r2SCAN predicts that AlAg₃Ba₂ in Fmmm, #69 has a cell volume V of 1455 Å³, a number of atoms in the cell of 48 and a volume per atom of 30.31 Å³.
PBEsol predicts that WTiCN in Amm2, #38 has a unit cell volume (16 atoms) of 159.9 Å³.
r2SCAN gives Cu₂NiIr₃ in P4mm, #99 a cell volume V of 77.01 Å³ and a number of atoms in the cell of 6.
MACE-MPA-0 (machine-learned potential) gives Zn₂Pt₂Sm in P4/mmm, #123 a volume of the unit cell (Z = 1) of 94.96 Å³.
r2SCAN predicts that hcp hafnium metal has a unit cell volume of 44.91 Å³, a number of atoms in the cell of 2 and a volume per atom of 22.45 Å³.
HSE06 predicts that YScSn2 in Amm2 has a cell volume of 204.7 Å³ and a number of formula units Z of 2.
LAK gives Tl₃AsSe₂S in Cm, #8 a unit cell volume (Z = 2) of 453.0 Å³.
BEEF-vdW gives Ni₃ZrSi₂ in P6/mmm, #191 a cell volume (6 atoms) of 79.60 Å³.
r2SCAN predicts that AgPdMg₃ in Cmcm, #63 has a unit cell volume (20 atoms) of 357.0 Å³.
rev-vdW-DF2 gives CsAs₄O₆F in P1, #1 a unit-cell volume of 224.2 Å³, a number of atoms in the cell of 12 and a volume per atom of 18.68 Å³.
r2SCAN gives Nb₄TaC₅ in I4/m, #87 a volume of the unit cell of 224.4 Å³ and a number of formula units Z of 2.
r2SCAN gives AuCu3-type Pt₃Y a unit cell volume of 68.76 Å³, a number of atoms in the cell of 4 and a volume per atom of 17.19 Å³.
PBE+U gives Nb₂CrCsO₇ in Pmc2₁, #26 a conventional cell volume (22 atoms) of 324.3 Å³.
PBEsol predicts that MoAsP in Pca2₁, #29 has a unit-cell volume of 372.2 Å³ and a number of formula units Z of 8.
r2SCAN predicts that Rh₃CoFe₄ in Im3̄m, #229 has a unit-cell volume (16 atoms) of 208.2 Å³.
BLYP gives AlCu₂Pt in P4/mmm, #123 a cell volume (4 atoms) of 56.14 Å³.